Simulation summary

MgZn₂Se₂Te in P3m1 | PBEsol | unit-cell volume: 153.4 Å³ | number of atoms in the cell: 6
PtNiCuZn in Pmm2 | PET-OMat-S (machine-learned potential) | conventional cell volume: 52.07 Å³ | number of formula units Z: 1
B2 ZrRu | HISS | volume of the unit cell: 34.24 Å³ | number of formula units Z: 1
MgTaRu2 in Fm-3m | MACE-MPA-0 (machine-learned potential) | cell volume: 247.5 Å³ | number of atoms in the cell: 16
strontium diiodide (SrI₂) in C2/m | r²SCAN | volume of the conventional unit cell (Z = 10): 1760 Å³
Li₃Ni₅O₈ in R3̄m | r2SCAN+U | unit cell volume (hexagonal axes): 413.8 Å³ | number of atoms in the cell: 48
TlF in Cmcm | PBE | unit cell volume: 254.6 Å³ | number of formula units Z: 4
CaMg6Sc in P-6m2 | r2SCAN-L | unit-cell volume: 191.4 Å³ | number of formula units Z: 1
Pt₈CoAuZn₆ in Cmmm | SevenNet-l3i5 (machine-learned potential) | volume of the unit cell: 474.2 Å³ | number of atoms in the cell: 32
Ru₂Ge₃ in P4̄c2 | r2SCAN+D3 | unit-cell volume (20 atoms): 301.2 Å³
Au₄Al₃ in I4/mmm | r²SCAN | cell volume (14 atoms): 231.0 Å³
manganous oxide (MnO) in R3̄m | rigid-ion Morse (force field) (remark: doubtful) | unit cell volume (hexagonal axes): 65.65 Å³ | number of formula units Z: 3
Ga₂Al₄O₉ in C2/m | r²SCAN | volume of the unit cell (Z = 4): 580.2 Å³
Zr₂Zn₂Al in I4/mmm | r²SCAN | unit cell volume: 177.3 Å³ | number of atoms in the cell: 10
Mg3ZnSeS2Te in Pmm2 | HSE06 | cell volume V: 201.1 Å³ | number of atoms in the cell: 8
AlGa₃N₄ in Pmm2 | MS-B86bl (remark: doubtful: the cell isn't fully relaxed) | cell volume V: 90.23 Å³ | number of formula units Z: 1
SiGe in I4̄m2 | r²SCAN | volume of the unit cell: 257.7 Å³ | number of atoms in the cell: 12 | volume per atom: 21.48 Å³
SrMgGe₂O₆ in C2/c | r²SCAN | unit-cell volume (Z = 4): 500.8 Å³ | volume per atom: 12.52 Å³
K₂Fe(SO₄)₂·2H₂O in P1̄ | r2SCAN+U | unit cell volume: 443.5 Å³ | number of atoms in the cell: 38
C₂₁H₃₄O₄SSi in P1 | r2SCAN+rVV10 | conventional cell volume: 525.2 Å³ | number of formula units Z: 1
fcc iridium in Fm3̄m | r2SCAN+rVV10 | volume of the unit cell (4 atoms): 56.90 Å³ | volume per atom: 14.23 Å³
β′-MoO3 in P21/c | r²SCAN | volume of the unit cell (32 atoms): 428.8 Å³
La₁₄P₁₂Br₃ in I4/m | r2SCAN+rVV10 | volume of the unit cell (Z = 2): 1666 Å³
Nd₆OsTe₂ in P6̄2m | r²SCAN | unit cell volume: 264.4 Å³ | number of formula units Z: 1
elemental antimony (Sb) in Pm3̄m | rSCAN (remark: doubtful: the k-mesh, or the interpolation on it, may be too coarse) | volume of the unit cell (1 atom): 29.68 Å³ | volume per atom: 29.68 Å³
Sc₄SeS₂ in R3̄m | r²SCAN | unit cell volume (hexagonal axes): 417.8 Å³ | number of formula units Z: 3
Cs2AuInCl6 in Pmn21 | PBE | conventional cell volume: 670.6 Å³ | number of formula units Z: 2
CuAl2 in Cmcm | r2SCAN+SOC | volume of the conventional unit cell: 171.0 Å³ | number of formula units Z: 4
Li₂BaSrP₂ in P3̄m1 | PBEsol | unit cell volume: 138.3 Å³ | number of formula units Z: 1
NbW₂ in P3̄m1 | PET-OMAD-S (machine-learned potential) | unit-cell volume (Z = 1): 48.70 Å³
LiHfSe2 in P-3m1 | r²SCAN | unit-cell volume (4 atoms): 79.20 Å³
Cs₂LiAlF₆ in Fm3̄m | r²SCAN | unit-cell volume: 610.8 Å³ | number of atoms in the cell: 40